Calculated properties

Ba2CaC6O6N6 in R-3, Si on N's site | HSE06 | (3+/2+) CTL above the VBM 0.81 eV | (3+/2+) CTL below the CBM 5.22 eV | (2+/+) CTL above the VBM 2.11 eV | (2+/+) CTL below the CBM 3.92 eV | (+/0) CTL above the VBM 3.26 eV | (+/0) CTL below the CBM 2.77 eV
AgCuIn2Sn2S8 in Imm2, electrons | r2SCAN with spin–orbit coupling (remark: The undoped crystal's own electrons and holes change the coefficient by 10 μV/K or more up to 10¹⁸ per cm³ at 900 K, and the second set's often at heavier doping and lower temperature too. Those values hang on the gap, and on giving electrons and holes the same relaxation time. r2SCAN usually makes a gap too narrow. HSE06 gives these bands a gap of 1.38 eV) | thermoelectric power (TEP) at 300 K with doping of 1e+18 per cubic centimetre -285 μV K⁻¹ | thermoelectric power (TEP) at 300 K with doping of 1e+19 per cubic centimetre -119 μV K⁻¹ | thermoelectric power (TEP) at 300 K with doping of 1e+20 per cubic centimetre -79 μV K⁻¹